DFT results

[DFT-r2SCAN] Bi2Al4O9 (Pbam), at 600 K: 50% quantile of the κL-weighted phonon frequency distribution = 55 cm^-1, 90% quantile of the κL-weighted phonon frequency distribution = 315 cm^-1
[DFT-r2SCAN] Ta3Nb4Mo4 (C2/m): spectral extent of optical hyperbolicity = 0.00 eV, average interband ε₂ between 800 and 2500 nm = 39
[DFT-HSE06] RbAgMnSe2 (rubidium silver manganese selenide) (Cmme): calculated lowest direct bandgap = 2.69 eV
[DFT-r2SCAN] platinous sulfide (P42/mmc), hole trapped by its own lattice distortion (remark: no self-trapped carrier was found): EST = 0.00 eV
[DFT-r2SCAN] Ca-Mg compound Ca3Mg4 (P63/m): Ca-3d N(EF) per eV per Ca atom = 0.90
[Stillinger-Weber (force field)] ZnS (R3m), +3% biaxial strain in the (0001) plane: min. optical phonon freq. at Γ (imag. as negative) = 60.80 cm^-1
[DFT-r2SCAN] LaAuGe (lanthanum gold germanide) (P63mc): magnetic moment = 0.00 Bohr magnetons per atom
[r²SCAN+U] BiMnVO5 (bismuth manganese vanadium oxide) (P-1): elastic constant C11 = 96.7 GPa, elastic constant C12 = 48.6 GPa, elastic constant C13 = 37.6 GPa, elastic constant C22 = 132 GPa, elastic constant C23 = 35.0 GPa, elastic constant C33 = 98.3 GPa
[r²SCAN+rVV10 with HSE06 band edges] trigonal CaCd2As2(0001)/cubic AgI(111)A interface, lattice match 2: hole barrier from CaCd2As2 into AgI = 0.779 eV, electron barrier from AgI into CaCd2As2 = -0.592 eV
[r²SCAN+D3(BJ)-ATM] BiNO4 (Aem2), sheet, 2 layers: cleaving energy = 0.22 J m-2
[DFT-PBEsol] Zr3InB (zirconium indium boride) (Pm-3m): min. optical phonon freq. at Γ (imag. as negative) = 122.0 cm^-1, mean free path of electrons at 300 K = 2.366 nm
[r²SCAN+U] Ca2VO3 (calcium vanadium oxide) (Immm): magnetic moment = 0.00 Bohr magnetons per atom
[DFT-HSE06] Sr-Pd-Zn compound Sr2Pd4Zn5 (Fmmm): mean density of states in a window of roughly ±0.4 eV centred on EF = 0.298 states/eV per atom
[r²SCAN+rVV10] Sn2Ca6NS (Fm-3m): N(EF) with SOC = 0.53 per eV per atom
[DFT-r2SCAN] Y2MoO6 (yttrium molybdenum oxide) (P42/mnm): slope of Eg versus pressure = 15.6 meV/GPa, calculated hydrostatic deformation potential of the gap (dE_g/dlnV) = -2.65 eV, calculated change in the smallest direct energy gap per unit volumetric strain = -2.65 eV, incompressibility K = 170 GPa
[DFT-r2SCAN] Sc3RhC4 (scandium rhodium carbide) (C2/m): ħω_p (intraband, unscreened) = 2.08 eV, lowest principal unscreened plasma frequency = 1.42 eV, solar absorptance of an opaque sample = 54 %, visible transmittance T_vis at a film thickness of 10 nm = 28 %, average interband ε₂ between 800 and 2500 nm = 20
[r²SCAN+rVV10 shifted to the HSE06 gap] RaEuCl4 (P4/mmm): refractive index extrapolated to infinite wavelength = 1.69, optical dielectric constant = 2.86, refractive index at 589 nm = 1.71, long-wavelength Δn = 0.005, Δn(589 nm) = 0.006, Abbe number (νd) = 42
[DFT-PBEsol] Zr2SnN (zirconium tin nitride) (R-3m) (remark: without LO-TO splitting): ω_max(Γ) = 534 cm^-1
[r²SCAN+rVV10] Sr-Mg-Bi compound Sr2MgBi2 (Cmc21): bulk/shear modulus ratio = 1.64, longitudinal speed of sound = 3.11 km s⁻¹, transverse speed of sound = 1.80 km s⁻¹, average sound speed v_avg = 2.00 km s⁻¹, θD = 182 K, minimum lattice thermal conductivity κ_min = 0.35 W/(m·K)
[DFT-PBEsol] LaCuOTe (P4/nmm): atomic volume = 19.6 Å³ per atom
[DFT-r2SCAN] Ag-Zn-Al compound AgZnAl (P3m1): G-modulus = 34.3 GPa, Young's modulus of elasticity = 92.2 GPa, Poisson ratio = 0.34, density ρ = 7.02 g cm⁻³, incompressibility K = 98.4 GPa, universal elastic anisotropy index = 0.75
[r²SCAN+rVV10] TiSiTe (P4/nmm): N(EF) with SOC = 0.32 per eV per atom
[DFT-PBEsol] HgZnSSe (P63mc): min. optical phonon freq. at Γ (imag. as negative) = 23.44 cm^-1
[r²SCAN+rVV10 shifted to the HSE06 gap] Ba2BiInTe5 (Cmc21): calculated optical absorption onset relative to Eg = 0.21 eV, threshold energy for direct absorption of 10 per micrometer = 2.39 eV, coefficient of direct absorption for 589 nm light = 6.5 per μm, ideal PCE at 0.5 μm absorber thickness (direct transitions only) = 25.8 %